Formula & Space group & Theory & Result \\
\hline
Ca2 Pd1 Sn2 & #12 & r²SCAN & elastic tensor component C$_{11}$ 92.3 GPa; elastic tensor component C$_{12}$ 33.1 GPa; elastic tensor component C$_{13}$ 40.6 GPa; elastic tensor component C$_{22}$ 103 GPa; elastic tensor component C$_{23}$ 42.7 GPa; elastic tensor component C$_{33}$ 89.4 GPa \\
C8H6AgN3O2 & P2_1/c, monoclinic & r2SCAN+rVV10 & elastic tensor component C$_{11}$ 29.4 GPa; elastic tensor component C$_{12}$ 12.4 GPa; elastic tensor component C$_{13}$ 14.3 GPa; elastic tensor component C$_{22}$ 18.4 GPa; elastic tensor component C$_{23}$ 21.6 GPa; elastic tensor component C$_{33}$ 31.6 GPa \\
La4O4SeS2 & Amm2 & r²SCAN & elastic tensor component C$_{11}$ 143 GPa; elastic tensor component C$_{12}$ 49.9 GPa; elastic tensor component C$_{13}$ 50.5 GPa; elastic tensor component C$_{22}$ 176 GPa; elastic tensor component C$_{23}$ 61.7 GPa; elastic tensor component C$_{33}$ 121 GPa \\
Nb2 O9 P2 & #64 & r²SCAN & elastic tensor component C$_{11}$ 287 GPa; elastic tensor component C$_{12}$ 57.7 GPa; elastic tensor component C$_{13}$ 73.6 GPa; elastic tensor component C$_{22}$ 313 GPa; elastic tensor component C$_{23}$ 167 GPa; elastic tensor component C$_{33}$ 321 GPa \\
Zr2Mn3Fe & C2 & r²SCAN & elastic tensor component C$_{46}$ 6.3 GPa \\
Ca1 Mg1 Se4 Sr2 & #10 & r2SCAN+rVV10 & elastic tensor component C$_{46}$ 7.5 GPa \\
Fe2Ga & Pnma & r²SCAN & elastic tensor component C$_{44}$ 97.1 GPa; elastic tensor component C$_{55}$ 21.9 GPa; elastic tensor component C$_{66}$ 105 GPa \\
Mn2 Nb1 Ni3 O24 P6 & #1 & r2SCAN+U & elastic tensor component C$_{24}$ -10.6 GPa; elastic tensor component C$_{25}$ 5.4 GPa; elastic tensor component C$_{26}$ 14.8 GPa; elastic tensor component C$_{34}$ -9.9 GPa; elastic tensor component C$_{35}$ 8.5 GPa; elastic tensor component C$_{36}$ 11.0 GPa \\